Computed values

Task: estimate the GGA-PBE result for NaBO2 (space group R-3c).
Answer: volume of the unit cell (hexagonal axes) 821.5 Å³, number of atoms in the cell 72 and volume per atom 11.41 Å³

Q: What does PET-OMat-S (machine-learned potential) give for germanium selenide (GeSe) (space group P63/mmc, #194)?
A: The volume of the unit cell is 91.15 Å³, the number of formula units Z is 2 and the volume per atom is 22.79 Å³.

Q: What does vdW-DF3-opt2 give for LuFe2O4 (space group R-3m)?
A: The volume of the unit cell (hexagonal axes) is 252.0 Å³ and the number of formula units Z is 3.

Task: estimate the optB88-vdW result for KZnP (space group P-6m2).
Answer: volume of the unit cell (Z = 1) 73.17 Å³

Task: estimate the r²SCAN result for CuAgSiSe3 (space group P21, #4).
Answer: volume of the unit cell 271.6 Å³ and number of atoms in the cell 12

Task: estimate the r²SCAN result for Co2FeAl (space group P4/mmm, #123).
Answer: volume of the unit cell (4 atoms) 45.46 Å³

Task: estimate the TPSS result for Lu2O3 (space group R-3c) (remark: doubtful: the result may have an error that comes from the set-up or the analysis).
Answer: volume of the unit cell (hexagonal axes, 30 atoms) 384.1 Å³

Q: What does BEEF-vdW give for Mg4Ga4P3N (space group I4mm, #107)?
A: The volume of the unit cell is 442.9 Å³ and the number of atoms in the cell is 24.

Q: What does r²SCAN give for Sr2PtAs2 (space group Cmc21, #36)?
A: The volume of the unit cell (Z = 4) is 514.4 Å³ and the volume per atom is 25.72 Å³.

Task: estimate the GGA-PBEsol result for La2Cu2Al3Ga3 (space group C2, #5).
Answer: volume of the unit cell 375.4 Å³, number of atoms in the cell 20 and volume per atom 18.77 Å³

Task: estimate the PET-OMAD-S (machine-learned potential) result for HfZr5GaSb2 (space group Amm2, #38).
Answer: volume of the unit cell (18 atoms) 382.2 Å³

Q: What does r²SCAN give for MnOs (space group Pnma)?
A: The volume of the unit cell (Z = 4) is 107.7 Å³.

Task: estimate the r²SCAN result for CeZr3O8 (space group I-42m).
Answer: volume of the unit cell (24 atoms) 284.9 Å³ and volume per atom 11.87 Å³

Task: estimate the r²SCAN result for Nb4N5 (space group I-4m2, #119).
Answer: volume of the unit cell 189.5 Å³, number of formula units Z 2 and volume per atom 10.53 Å³

Q: What does r²SCAN+D3(BJ) give for Lu2Te3 (space group R-3m)?
A: The volume of the unit cell (hexagonal axes, Z = 3) is 523.9 Å³.

Q: What does SevenNet-0 (machine-learned potential) give for LiTl2AlCl6 (space group Fm-3m, #225)?
A: The volume of the unit cell (40 atoms) is 982.0 Å³.

Task: estimate the PET-MAD-S 1.6 (machine-learned potential) result for Al2SeS (space group Pmn21, #31).
Answer: volume of the unit cell 195.9 Å³ and number of formula units Z 2

Task: estimate the r²SCAN result for Cs7Ag4 (space group P-3m1, #164).
Answer: volume of the unit cell 1826 Å³, number of formula units Z 2 and volume per atom 83.00 Å³

Task: estimate the HSE result for W2Ta2C3 (space group C2/m).
Answer: volume of the unit cell (14 atoms) 162.8 Å³

Task: estimate the DFT-LDA result for Pt3CoSi4 (space group P21/m).
Answer: volume of the unit cell 221.0 Å³, number of atoms in the cell 16 and volume per atom 13.82 Å³

Q: What does PET-OMat-S (machine-learned potential) give for CaZrAs2Si2 (space group Imm2, #44)?
A: The volume of the unit cell is 250.7 Å³, the number of atoms in the cell is 12 and the volume per atom is 20.89 Å³.

Q: What does r²SCAN give for TiNi9Si2 (space group P4/mmm, #123)?
A: The volume of the unit cell is 128.6 Å³ and the number of formula units Z is 1.

Task: estimate the r²SCAN result for half-Heusler CdCuSb.
Answer: volume of the unit cell (Z = 4) 251.3 Å³

Q: What does r²SCAN+U give for Ca3Fe2O5Br2 (space group Imm2, #44)?
A: The volume of the unit cell (24 atoms) is 387.6 Å³.